First-principles data

Crystal & Symmetry & Theory & Result \\
\hline
GaCmTeO6 & P-31c & DFT (r2SCAN) & energy above the ground-state hull 0.0 meV per atom; cohesion energy 5.04 eV/atom; ρ 7.74 g/cm3; total magnetic moment 0.00 μB per formula unit; DFT+SOC formation energy -2.137 eV/atom \\
CsPbNbS4 & P2_1/m, monoclinic & r2SCAN+SOC & valence-band spin splitting 0.00 meV; valence-band spin-splitting strength αv 0.00 eV Å; conduction band spin-splitting energy 0.00 meV; SOC-induced spin-splitting parameter α (conduction band) 0.00 eV Å \\